1. Cs3Sb2Br9 (P-3m1): r2SCAN0 formation energy per atom -1.4 eV/atom